Computed values

Within r2SCAN, harmonic, GaGeO3 in P-31m is found to have a lowest optical phonon at Γ (negative if imaginary) by r2SCAN of 144 cm⁻¹, a highest phonon at Γ without the LO shift by r2SCAN of 797 cm⁻¹, a lowest phonon among the waves that double the cell (negative if imaginary) by r2SCAN of 51 cm⁻¹, a most imaginary phonon (negative, or 0 if there is none) by r2SCAN of 0 cm⁻¹, a top of the phonon spectrum by r2SCAN of 798 cm⁻¹ and a mean phonon frequency by r2SCAN of 395 cm⁻¹.
Hg2ZnO3 in Cmc21 was studied in r2SCAN, harmonic, where its lowest optical phonon at Γ (negative if imaginary) by r2SCAN equals 33 cm⁻¹, its highest phonon at Γ without the LO shift by r2SCAN equals 522 cm⁻¹, its lowest phonon among the waves that double the cell (negative if imaginary) by r2SCAN equals -12 cm⁻¹, its most imaginary phonon (negative, or 0 if there is none) by r2SCAN equals -12 cm⁻¹ and its top of the phonon spectrum by r2SCAN equals 524 cm⁻¹.
ScNb3O9 in C2/c was studied in r2SCAN, harmonic, where its lowest optical phonon at Γ (negative if imaginary) by r2SCAN equals 41 cm⁻¹, its highest phonon at Γ without the LO shift by r2SCAN equals 980 cm⁻¹, its lowest phonon among the waves that double the cell (negative if imaginary) by r2SCAN equals 24 cm⁻¹, its most imaginary phonon (negative, or 0 if there is none) by r2SCAN equals 0 cm⁻¹, its top of the phonon spectrum by r2SCAN equals 981 cm⁻¹ and its mean phonon frequency by r2SCAN equals 371 cm⁻¹.